DFT (r2SCAN) gives AlFePu (C2/m) a unit cell volume (12 atoms) of 221.3 Å³. SG4 predicts that Ba₄ClSbTe₂ (I4/mmm) has a unit cell volume (Z = 2) of 645.9 Å³. r²SCAN+SOC predicts that BiGeO₅Sb (Cm) has a conventional cell volume (32 atoms) of 467.5 Å³. DFT (LDA) gives trigonal tellurium (P3₁21) a volume of the conventional unit cell (3 atoms) of 96.42 Å³.